La2TiNbGe2 (space group P-4m2); hybrid DFT (HSE06); bulk modulus B_0: 53 GPa
TiTaCSe2 (space group P3m1); rVV10; bulk modulus B_0: 68 GPa
Ba4Co3NbO12 (space group P1); r2SCAN+U; bulk modulus B_0: 132 GPa
NbRuPt2 (space group #123); DFT-PBEsol; bulk modulus B_0: 295 GPa
LaBiO4 (space group #15); DFT (r2SCAN); bulk modulus B_0: 122 GPa
Ba2Ir9Al9 (space group #38); r2SCAN+rVV10; bulk modulus B_0: 157 GPa
BaCuO2 (space group #152); DFT (r2SCAN); bulk modulus B_0: 88 GPa; vs lab value: BaCuO2 (Im-3m): bulk modulus 114 GPa
Ca3Y5S8 (space group #166); DFT (r2SCAN); bulk modulus B_0: 84 GPa
CHF2KO4S2 (space group #14); r2SCAN+rVV10; bulk modulus B_0: 22 GPa
MnOs (space group Pm-3m); DFT (r2SCAN); bulk modulus B_0: 260 GPa
SrCa2Ir (space group #63); DFT (r2SCAN); bulk modulus B_0: 28 GPa
Ca2LaGa4 (space group #71); DFT (r2SCAN); bulk modulus B_0: 51 GPa
Cs2ReCl6 (space group Fm-3m); r2SCAN+rVV10; bulk modulus B_0: 16 GPa
Ni3PdSi4 (space group P21/m); DFT (r2SCAN); bulk modulus B_0: 176 GPa
MgRhZn (space group #38); PET-OMAD-S (machine-learned potential); bulk modulus B_0: 117 GPa
Sr3Mg6In5 (space group #71); DFT (r2SCAN); bulk modulus B_0: 37 GPa